Computed values

According to r2SCAN, a-Fe<sub>56</sub>B<sub>16</sub>Si<sub>16</sub>P<sub>12</sub> (remark: a learned potential made the glass) has a phonon entropy at 300 K of 2.80 k_B per atom and a zero-point energy of 52.8 meV atom⁻¹.